First-principles data

We ran DFT (r2SCAN) on Cs2ZnAlAs2I (space group I-4m2) and found that its density is 4.77 g/cm3, its E_hull (compound itself excluded from the hull) is 26 meV per atom and its atomization energy per atom is 2.86 eV atom⁻¹.

We ran DFT (r2SCAN) on Mo₃ThK₂O₁₂ (space group C2/c) and found that its per-atom electron population of the occupied K(3p) states is 6.0, its potassium 3p band centre (filled states only, valence band top at zero) is -11.25 eV, its per-atom electron population of the occupied Th(6d) states is 1.3, its thorium 6d band centre (filled states only, valence band top at zero) is -3.65 eV, its per-atom electron population of the occupied Th(5f) states is 0.6 and its thorium 5f band centre (filled states only, valence band top at zero) is -2.43 eV.

When P6₃/mmc BN (0001)/F-43m GaP (110) is calculated with r2SCAN+rVV10, the work of separation (WoS) is 0.26 J m⁻², the minimum interfacial distance is 3.40 Å and the potential step due to the interface dipole is -0.24 eV.

We ran DFT (PBEsol) on Ga₄Co₄Fe₄NbTa₃ (space group P-43m) (P = 2 GPa) and found that its density of states N(E) averaged over approximately EF ± 0.4 eV is 0.615 states/eV per atom, its spin polarisation in the vicinity of the Fermi level is 49.91 % and its maximum spin magnetic moment on a single atom is 0.567 μB.

When PtCoFeMn (space group I-4m2) is calculated with SevenNet-l3i5 (machine-learned potential) (remark: not the ground state; doubtful: it relaxed to a cell whose proportions differ from the given one's by over 8%), the mean atomic volume is 12.5 Å3/atom.

When HgCu₂SiSeS₃ (space group Cm) is calculated with DFT (r2SCAN), the shear modulus μ is 29 GPa and the Young's modulus is 77 GPa.

We ran r2SCAN + spin-orbit coupling on electrons in YAgTe2 (space group P-421m) (remark: The undoped crystal's own electrons and holes change the coefficient by 10 μV/K or more up to 10¹⁸ per cm³ at 900 K, and the second set's often at heavier doping and lower temperature too. Those values hang on the gap, and on giving electrons and holes the same relaxation time. r2SCAN usually makes a gap too narrow. HSE06 gives these bands a gap of 1.38 eV) and found that its peak relaxation-time-normalized power factor at 300 K with S at least 100 μV K⁻¹ in absolute value is 9.0 ×10¹⁰ W/(m K² s).

We ran DFT (r2SCAN) on AlTi₃C₂ (space group P6₃/mmc) and found that its per-atom electron population of the occupied Ti(3d) states is 2.8, its titanium 3d band centre (filled states only, Fermi level at zero) is -2.55 eV, its per-atom electron population of the occupied Al(3p) states is 2.4, its aluminum 3p band centre (filled states only, Fermi level at zero) is -2.46 eV, its per-atom electron population of the occupied C(2p) states is 3.4 and its carbon 2p band centre (filled states only, Fermi level at zero) is -3.28 eV.

When In₁₂RuLa₄ (space group Im-3m) is calculated with DFT (r2SCAN), the shear modulus μ is 34.5 GPa, the Young's modulus is 87.8 GPa, the Poisson's ratio is 0.27, the density is 7.69 g/cm3, the bulk modulus under hydrostatic loading is 64.2 GPa and the elastic anisotropy (universal index) is 0.00.

We ran DFT (r2SCAN) on InPtNb₆ (space group Pm-3) and found that its density is 10.04 g/cm3, its E_hull (compound itself excluded from the hull) is 35 meV per atom, its atomization energy per atom is 6.08 eV atom⁻¹ and its total density of states (TDOS) at EF is 1.54 per eV per atom.

We ran DFT (PBEsol) on Hf3Ru2Ir (space group P4/mmm) (remark: without LO-TO splitting) and found that its highest Γ-point phonon frequency is 202 cm-1.

We ran WC on Ru₃V (space group I4/mmm) (lattice fixed to that of VNi₃) and found that its computed band-gap energy is 0.00 eV.

When NpPbLi₂S₄ (space group P2/m) is calculated with DFT (r2SCAN), the ΔHf is -1.42 eV atom⁻¹.

We ran DFT (PBEsol) on MnNaO₂ (space group P2/c) and found that its ΔHf is -1.78 eV atom⁻¹.

When SnAuCa (space group Pnma) is calculated with DFT (r2SCAN), the mean Ca Bader volume is 14.3 Å3, the mean Au Bader volume is 30.2 Å3 and the mean Sn Bader volume is 27.4 Å3.

We ran DFT (r2SCAN) on RhGdSi₃ (space group I4mm) and found that its Vzz(Gd) is 4.06 ×10²¹ V/m², its η of the EFG at Gd is 0.00, its absolute value of the nuclear quadrupole coupling constant of gadolinium is 125 MHz, its position of the highest-frequency peak in the gadolinium NQR spectrum is 62.3 MHz, its Vzz(Rh) is -3.60 ×10²¹ V/m² and its η of the EFG at Rh is 0.00.